First-principles data

Task: estimate the PET-OMAD-S (machine-learned potential) result for monoclinic CaSe₂ (#15).
Answer: unit cell volume (Z = 4) 296.2 Å³ and volume per atom 24.68 Å³

Q: What does PBE give for wurtzite copper(I) chloride?
A: The unit cell volume (4 atoms) is 79.95 Å³.

Task: estimate the PET-OMat-S (machine-learned potential) result for B-tantalum pentoxide.
Answer: unit cell volume (Z = 4) 346.7 Å³ and volume per atom 12.38 Å³

Q: What does r²SCAN give for Ti3TaC3 (Cmcm)?
A: The unit cell volume is 325.3 Å³ and the number of formula units Z is 4.